Computed values

When fluorite titanium dioxide (Fm3̄m) is calculated with PBE, the volume of the conventional unit cell (Z = 4) is 112.8 Å³. When Ca₃SiO (Imma) is calculated with r2SCAN, the cell volume (Z = 4) is 414.8 Å³. When LuAgF4 (P-6) is calculated with HSE06, the volume of the conventional unit cell is 228.8 Å³ and the number of formula units Z is 3. We ran PBEsol on La₆CN₂ (P1̄) and found that its volume of the conventional unit cell is 230.7 Å³ and its number of formula units Z is 1. When C₂HO₂NS₂ (P2₁/c) is calculated with rev-vdW-DF2, the volume of the unit cell (Z = 4) is 452.2 Å³. When TiCo₆Ge₄Si₂ (P6̄m2) is calculated with AM05, the conventional cell volume (13 atoms) is 156.8 Å³. We ran r2SCAN on K₅Mo₃Re₈O₃₁ (potassium molybdenum rhenium oxide) (Amm2) and found that its unit cell volume (94 atoms) is 1155 Å³. We ran PBEsol on the Mn-Fe compound MnFe₃ (P6̄m2) and found that its unit cell volume (4 atoms) is 40.20 Å³.